First-principles data

tetragonal Cu2AgAsTe4 in I-4 / r2SCAN meta-GGA / ρ_calc 6.07 g cm⁻³ / formation energy ΔE_cp relative to the most competing phases 35 meV atom⁻¹ / cohesion energy 2.86 eV atom⁻¹ / D(E_F) 0.36 per eV per atom
TmFe4Ge2 in P42/mnm / r2SCAN meta-GGA / ρ_calc 8.55 g cm⁻³
monoclinic GaInSc2N4 in P2/m / r2SCAN meta-GGA / ρ_calc 6.072 g cm⁻³ / ⟨d_NN⟩ 2.224 Å / lattice constant a 5.417 Å / unit-cell edge length b 3.201 Å / unit-cell edge length c 5.538 Å / conventional unit cell angle β 109.8 °
K3ScV2O8 in P-3m1 / r2SCAN meta-GGA / ρ_calc 3.06 g cm⁻³ / formation energy ΔE_cp relative to the most competing phases -32 meV atom⁻¹ / cohesion energy 5.55 eV atom⁻¹